Simulation summary

tetragonal MoFeIr2 (space group P4/mmm, no. 123), +1.2% [001] uniaxial strain
functional: optB86b-vdW
DOS within ~0.2 eV of E_F: 0.756 states/eV per atom
mean Fermi speed: 3.984 10⁵ m/s
strain energy: 2.436 meV atom⁻¹
applied uniaxial stress (σ > 0 for tension): 4.867 GPa

tetragonal HfTiCN (space group I41md, no. 109), at the lattice parameters of HfZrCN
functional: HISS
DOS within ~0.2 eV of E_F: 0.238 states/eV per atom

trigonal Nb2Ti3V4 (space group P-3m1, no. 164), (0001) biaxial strain, ε = +1%
functional: HISS
DOS within ~0.2 eV of E_F: 0.518 states/eV per atom
strain energy: 3.485 meV atom⁻¹
avg. in-plane stress (+ = tension): 3.481 GPa

TiRu3 (space group Pm-3m)
functional: r²SCAN
DOS within ~0.2 eV of E_F: 1.084 states/eV per atom
mean Fermi speed: 4.631 10⁵ m/s

(010) orthorhombic CaMg5Pt6 surface (space group Cmmm, no. 65), 12.7 Å thick film
functional: HSE
remark: doubtful
DOS within ~0.2 eV of E_F: 0.260 states/eV per atom

tetragonal CoNi2Ga (space group P4/mmm, no. 123)
functional: OFR2
DOS within ~0.2 eV of E_F: 0.845 states/eV per atom
mean Fermi speed: 2.170 10⁵ m/s
degree of spin polarisation around E_F: -74.76 %
max. atomic spin moment m_s: 1.530 μ_B

tetragonal PdCuGa2 (space group P4/mmm, no. 123)
functional: LDA
DOS within ~0.2 eV of E_F: 0.305 states/eV per atom
mean Fermi speed: 8.366 10⁵ m/s

(10-10) hexagonal Nb2FeGa3 surface (space group P63/mmc, no. 194), 13.1 Å thick film
functional: HSE
DOS within ~0.2 eV of E_F: 0.287 states/eV per atom
degree of spin polarisation around E_F: 10.19 %
max. atomic spin moment m_s: 2.855 μ_B

rhombohedral ordered ScZn0.75Mg0.25 (space group R-3m, no. 166), at the lattice parameters of Sc4Zn3Al
functional: optPBE-vdW
DOS within ~0.2 eV of E_F: 0.996 states/eV per atom

tetragonal Y2P (space group P4/nmm, no. 129)
functional: HSE
DOS within ~0.2 eV of E_F: 0.532 states/eV per atom
Hill-averaged shear modulus G_H: 55.88 GPa
polycrystalline Young's modulus (Hill): 135.3 GPa
elastic stiffness coefficient c11: 136.4 GPa
elastic stiffness coefficient c12: 45.78 GPa
elastic stiffness coefficient c13: 36.73 GPa

tetragonal MgIn2 (space group I4/mmm, no. 139), +4.5% [110] uniaxial strain
functional: vdW-DF-cx
DOS within ~0.2 eV of E_F: 0.433 states/eV per atom
mean Fermi speed: 11.38 10⁵ m/s
applied uniaxial stress (σ > 0 for tension): 0.853 GPa

tetragonal Ga4BiSb3 (space group I4mm, no. 107)
functional: v2-sregTM
DOS within ~0.2 eV of E_F: 0.339 states/eV per atom

BaSnBi2 (space group Cmcm)
functional: r²SCAN
remark: doubtful
DOS within ~0.2 eV of E_F: 0.399 states/eV per atom

orthorhombic CoPt5 (space group Cmmm, no. 65)
functional: N12
DOS within ~0.2 eV of E_F: 1.349 states/eV per atom
degree of spin polarisation around E_F: -31.61 %
max. atomic spin moment m_s: 1.906 μ_B
MCA energy (positive for easy-axis anisotropy): 0.320 meV atom⁻¹
magneto-crystalline anisotropy energy (MAE) per volume (positive values favour an easy axis): 3.532 MJ/m³
orbital moment m_orb of the most strongly magnetic element: 0.007 μ_B

rock-salt tantalum carbide
functional: LDA
DOS within ~0.2 eV of E_F: 0.306 states/eV per atom
mean Fermi speed: 9.644 10⁵ m/s

cubic ZrNi4Ag (space group F-43m, no. 216), (001) biaxial strain, ε = -1.2%
functional: MVS
DOS within ~0.2 eV of E_F: 0.671 states/eV per atom

trigonal ordered InP0.25Sb0.75 (space group P3m1, no. 156), at the lattice parameters of In4AsSb3
functional: GGA-PBEsol
DOS within ~0.2 eV of E_F: 0.059 states/eV per atom

β-brass (CuZn)
functional: LDA
DOS within ~0.2 eV of E_F: 0.231 states/eV per atom
mean Fermi speed: 13.27 10⁵ m/s

(001) orthorhombic TaNb5Mo6 surface (space group Immm, no. 71), 6.8 Å thick film
functional: GGA-PBEsol
DOS within ~0.2 eV of E_F: 1.165 states/eV per atom

tetragonal HfRh4In2Si (space group P4/mmm, no. 123), (001) biaxial strain, ε = -1%
functional: HSEsol
DOS within ~0.2 eV of E_F: 0.315 states/eV per atom
strain energy: 2.826 meV atom⁻¹
avg. in-plane stress (+ = tension): -3.157 GPa

cubic MgScCu4 (space group F-43m, no. 216), at the lattice parameters of MgYCu4
functional: HSE
DOS within ~0.2 eV of E_F: 0.427 states/eV per atom

tetragonal Nb2Pd (space group I4/mcm, no. 140)
functional: optPBE-vdW
DOS within ~0.2 eV of E_F: 1.134 states/eV per atom

tetragonal AgAl5 (space group P4/mmm, no. 123)
functional: optB88-vdW
DOS within ~0.2 eV of E_F: 0.380 states/eV per atom

cubic Ba2IrO6 (space group Fm-3m, no. 225), (110) biaxial strain, ε = +4.5%
functional: r²SCAN
DOS within ~0.2 eV of E_F: 0.684 states/eV per atom
strain energy: 17.91 meV atom⁻¹
avg. in-plane stress (+ = tension): 3.976 GPa